Simulation summary

* orthorhombic FeGaO3 in Pna21: DFT-r2SCAN mean field temperature 794 K, Curie Weiss temperature -951 K, magnon bandwidth 95 meV
* GaAl$_2$Ni$_6$Y$_6$ in #71: DFT-PBEsol formation energy -0.56 eV/atom
* HgMgTe$_2$ in #156: r2SCAN+rVV10 rms displacement along one axis at 298 K (Mg) 0.152 Å, rms displacement along one axis at 298 K (Hg) 0.196 Å, rms displacement along one axis at 298 K (Te) 0.145 Å
* K2PdAu2 in Cmce, (010) surface, slab: large: RPBE (remark: relaxed again to a volume 12% larger than its try's) adsorption energy of H by RPBE 0.05 eV, adsorption energy of CO by RPBE -0.93 eV, adsorption energy of H less that of CO by RPBE 0.98 eV
* Ag3Au2Zn4 in C2/m: DFT-r2SCAN permittivity at 633 nm (ε1) -16, permittivity at 633 nm (ε2) 2.4
* SnAg$_2$F$_7$ in #15: r2SCAN+rVV10 (remark: the magnetic order is undecided) magnetic moment 0.10 μB/atom
* Zn$_2$Mg$_2$Ca$_3$ in #12: DFT-r2SCAN bulk modulus 32 GPa
* Cu$_2$U$_2$As$_3$O in #129: DFT-r2SCAN nearest neighbours (U–O) 2.35 Å, nearest neighbours (Cu–As) 2.45 Å, nearest neighbours (As–As) 2.77 Å, nearest neighbours (U–As) 2.97 Å
* TlRbO$_2$ in #166: r2SCAN shifted to the HSE06 gap refractive index at long wavelengths 2.13, electronic permittivity 4.54, refractive index at 589 nm 2.27, birefringence at long wavelengths 0.134, birefringence at 589 nm 0.147, onset of direct absorption at 1 per μm 2.57 eV
* Ag3PSe4 in Pmn21, (100) surface, 15.7 Å film: HSE12 calculated smallest direct gap 2.272 eV
* NiMg$_2$Ca in #63: DFT-r2SCAN field gradient Vzz (Ca) 2.26 ×10²¹ V/m², field gradient's asymmetry (Ca) 0.59, quadrupole coupling size (Ca) 2.22 MHz, highest NQR line (Ca) 0.459 MHz, field gradient Vzz (Mg) 0.97 ×10²¹ V/m², field gradient's asymmetry (Mg) 1
* Ti4Te5S3 in Cm: rev-vdW-DF2 density of states within about 0.4 eV of the Fermi level 0.468 states/eV per atom
* tetragonal BiLaOS$_2$: r2SCAN with spin–orbit coupling (remark: The undoped crystal's own electrons and holes change the coefficient by 10 μV/K or more up to 10¹⁸ per cm³ at 600 K and up to 10¹⁹ at 900 K, and the second set's often at heavier doping and lower temperature too. Those values, of which some even have their sign reversed, hang on the gap, and on giving electrons and holes the same relaxation time. r2SCAN usually makes a gap too narrow. HSE06 gives these bands a gap of 0.68 eV) undoped conductivity over relaxation time (a, 300 K) 0.00098 ×10¹⁸ per Ω m s, undoped conductivity over relaxation time (a, 600 K) 0.23 ×10¹⁸ per Ω m s, undoped conductivity over relaxation time (a, 900 K) 1.7 ×10¹⁸ per Ω m s, undoped conductivity over relaxation time (c, 300 K) 3.2e-06 ×10¹⁸ per Ω m s, undoped conductivity over relaxation time (c, 600 K) 0.00065 ×10¹⁸ per Ω m s, undoped conductivity over relaxation time (c, 900 K) 0.0069 ×10¹⁸ per Ω m s
* CdHg$_2$SeS$_2$ in #36, (100) surface plane, top layer HgS, then CdSe, from the bulk band edges: DFT-HSE06 surface electron affinity 4.67 eV
* ZrMgSc$_4$ in #12: DFT-r2SCAN nearest neighbours (Sc–Sc) 3.16 Å, nearest neighbours (Sc–Mg) 3.21 Å, nearest neighbours (Sc–Zr) 3.22 Å
* Pd$_7$Ge in #225: DFT-r2SCAN mean Bader charge (Pd) -0.07 e, mean Bader charge (Ge) 0.49 e
* RhFe$_3$Zn$_2$O$_8$ in #166, temperature: 600 K: r2SCAN+U lattice thermal conductivity (a) 9.5 W/(m K), lattice thermal conductivity (b) 9.5 W/(m K), lattice thermal conductivity (c) 9.9 W/(m K)
* CaCrO$_4$ (calcium chromate(VI)) in #63, conduction-band electrons: r2SCAN with spin–orbit coupling Seebeck coefficient at 600 K (doping 1e+18 per cm³) -842 μV/K, Seebeck coefficient at 600 K (doping 1e+19 per cm³) -643 μV/K, Seebeck coefficient at 600 K (doping 1e+20 per cm³) -445 μV/K, Seebeck coefficient at 600 K (doping 1e+21 per cm³) -250 μV/K
* HfVRu2 in Fm-3m: DFT-r2SCAN interband ε2 (3 eV) 25, interband ε2 (5 eV) 12
* Rh$_2$Y$_2$La$_3$ in #12: DFT-r2SCAN reflectance (450 nm) 48 %, reflectance (550 nm) 52 %, reflectance (633 nm) 54 %, reflectance (650 nm) 55 %
* ZnMoO$_4$ (zinc molybdenum oxide) in #88: vdW-DF-cx electron effective mass 0.77 m_e
* CoLiGe in #129: DFT-r2SCAN reflectance (450 nm) 42 %, reflectance (550 nm) 53 %, reflectance (633 nm) 56 %, reflectance (650 nm) 57 %
* Pd$_3$Sr$_2$As$_3$ in #71: DFT-r2SCAN permittivity at 633 nm (ε1) 0.77, permittivity at 633 nm (ε2) 12
* BaRhF5 in P212121: DFT-r2SCAN mean phonon frequency (Ba) 92 cm-1, mean phonon frequency (Rh) 258 cm-1, mean phonon frequency (F) 307 cm-1